Computed values

Crystal & Space group & Case & Theory & Result \\
\hline
SnSe$_{2}$/BiTeI van der Waals heterostructure & - & - & r2SCAN+rVV10 & binding energy per unit area 11.21 meV/Å^2; interlayer spacing 3.598 Å \\
RbAg2SbS4 & P3221 & - & r2SCAN+D4 & formation energy -0.49 eV per atom \\
orthorhombic BaOSrTe & Cmcm & - & r2SCAN+rVV10 & Sr–O nearest-neighbor distance 2.41 Å; Ba–O nearest-neighbor distance 2.54 Å; Sr–Te nearest-neighbor distance 3.40 Å \\
cubic Fe$_{4}$NbZr & F$\bar{4}$3m & (110)-oriented surface & r2SCAN+rVV10 & E$_{surf}$ 2.87 J m-2 \\
hexagonal molybdenum(VI) oxide & P6$_{3}$/m & T/K = 600 & DFT-r2SCAN & median group velocity v$_{g}$ of the heat carriers in the direction of maximum thermal conductivity 3.1 km/s; median lifetime of the phonons responsible for heat conduction along the easiest heat-flow direction 1.4 ps \\
tetragonal Ca$_{5}$In$_{4}$Sn & P4/mmm & - & DFT-r2SCAN & ρ 4.566 g cm⁻³; average nearest-neighbor distance ⟨d$_{NN}$⟩ 3.310 Å \\
P-3m1 BaMg2Sb2(0001) on P63/mmc LaSeF(0001) & - & - & r2SCAN+rVV10 & separation work 0.69 J m-2; shortest nearest-neighbor distance across the interface 1.92 Å; interfacial dipole 0.58 eV \\
hexagonal potassium nonahydridorhenate(VII) & P$\bar{6}$2m & - & DFT-r2SCAN & mean K Bader volume 21.8 Å^3; mean Re Bader volume 13.4 Å^3; mean H Bader volume 9.6 Å^3 \\
monoclinic C$_{18}$H$_{22}$Cl$_{4}$N$_{10}$O$_{3}$Re$_{2}$ & C2/m & - & r2SCAN+rVV10 & hull distance 286 meV per atom; cohesion energy 4.73 eV per atom; ρ 2.32 g cm⁻³; energy of formation including the spin-orbit interaction -0.189 eV per atom \\
monoclinic Al$_{2}$Au$_{7}$Ga & C2/c & - & DFT-r2SCAN & number of electrons in occupied 3p states per Al atom 2.4; band center ε_3p − E$_{F}$ of occupied Al states -4.66 eV \\
triclinic C$_{11}$H$_{12}$FIN$_{4}$O$_{3}$ & P1 & - & r2SCAN + spin-orbit coupling & r2SCAN+SOC band gap 3.11 eV \\
orthorhombic CaP$_{2}$SrZn & Cmc2$_{1}$ & $\mathrm{Ca_{Sr}}$ center, growth conditions most conducive to defect formation & r2SCAN with HSE06 band edges & formation energy in the 0 charge state with the Fermi level at the valence band maximum 0.08 eV \\